According to r2SCAN, Ca3Pt7Au2 in R-3m has a mean Bader charge (Ca) of 1.46 e, a mean Bader charge (Pt) of -0.54 e and a mean Bader charge (Au) of -0.32 e.
At the r2SCAN level, Ag14AuBi in Amm2 shows a mean Bader charge (Ag) of 0.01 e, a mean Bader charge (Au) of -0.45 e and a mean Bader charge (Bi) of 0.32 e.
At the r2SCAN level, Al1 Ca1 Ir1 O6 in #163 shows a mean Bader charge (Ca) of 1.67 e, a mean Bader charge (Al) of 2.58 e, a mean Bader charge (Ir) of 2.42 e and a mean Bader charge (O) of -1.11 e.
At the r2SCAN level, Au6 In1 Zn2 in #12 shows a mean Bader charge (Au) of -0.36 e, a mean Bader charge (Zn) of 0.65 e and a mean Bader charge (In) of 0.87 e.
At the r2SCAN level, Co1 Ta1 V1 in #38 shows a mean Bader charge (Ta) of 0.59 e, a mean Bader charge (V) of 0.33 e and a mean Bader charge (Co) of -0.92 e.
At the r2SCAN+U level, Fe2 Mn3 O24 P6 Sb1 in #1 shows a mean Bader charge (Mn) of 1.98 e, a mean Bader charge (Fe) of 1.57 e, a mean Bader charge (Sb) of 3.26 e, a mean Bader charge (P) of 3.90 e and a mean Bader charge (O) of -1.49 e.
At the r2SCAN level, Al10 Pr1 Ru2 in #63 shows a mean Bader charge (Pr) of 1.34 e, a mean Bader charge (Ru) of -5.02 e and a mean Bader charge (Al) of 0.87 e.
At the r2SCAN level, In2 Mg1 Sc5 in #38 shows a mean Bader charge (Sc) of 0.82 e, a mean Bader charge (Mg) of 1.11 e and a mean Bader charge (In) of -2.61 e.
At the r2SCAN level, Li1 Rh1 Sn4 in #140 shows a mean Bader charge (Li) of 0.86 e, a mean Bader charge (Rh) of -1.02 e and a mean Bader charge (Sn) of 0.04 e.
According to r2SCAN, As1 Mg1 Rh1 in #129 has a mean Bader charge (Mg) of 1.62 e, a mean Bader charge (Rh) of -0.67 e and a mean Bader charge (As) of -0.95 e.
According to r2SCAN, CsLiTiF6 in Pbcn has a mean Bader charge (Cs) of 0.95 e, a mean Bader charge (Li) of 0.92 e, a mean Bader charge (Ti) of 2.54 e and a mean Bader charge (F) of -0.74 e.
At the r2SCAN level, Ac2 F1 N1 O1 in #156 shows a mean Bader charge (Ac) of 2.11 e, a mean Bader charge (O) of -1.46 e, a mean Bader charge (N) of -1.88 e and a mean Bader charge (F) of -0.89 e.